| Formula | Symmetry | System | Theory | Remark | net magnetization [μ_B/atom] |
|---|---|---|---|---|---|
| CaNiO2 | Pmmn | 2 GPa | DFT (r2SCAN) | - | 0.5 |
| Cd2ZnSe2S | Imm2 | - | hybrid DFT (HSE06) | - | 0.0 |
| Hf2MnPd9 | P4/mmm | - | DFT (r2SCAN) | - | 0.4 |
| Be4SnS4 | P-3m1 | - | r²SCAN+rVV10 | - | 0.0 |
| ZrAu2 | I4/mmm | - | optB88-vdW | - | 0.0 |
| MgInPuCl6 | P-31c | - | r²SCAN+U | - | 0.6 |
| HfMn2Zn3 | P4/mmm | - | DFT-PBEsol | not the ground state | 1.0 |
| GeVO2 | C2/m | - | r²SCAN+U | - | 0.0 |
| FeIr3 | Pm-3m | +1.6% [001] uniaxial strain, lateral dimensions fixed | DFT (r2SCAN) | - | 0.0 |
| Cs2MnBr2Cl4 | I4/mmm | - | r²SCAN+U+rVV10 | - | 0.0 |
| Gd3ZrO | P-4m2 | - | PBEsol+U | - | 0.0 |
| Pt5NiAg4 | P4/mmm | on the lattice of Pt5NiZn4 | DFT-PBEsol | - | 0.1 |
| Sc8ZnC4 | C2/m | - | DFT (r2SCAN) | - | 0.1 |
| BaLaNbO5 | P212121 | - | DFT (r2SCAN) | - | 0.0 |
| Sc5TiB8O2 | P2/m | - | DFT (r2SCAN) | - | 0.0 |
| Ca2BiMnO6 | P21/m | - | r²SCAN+U | - | 0.0 |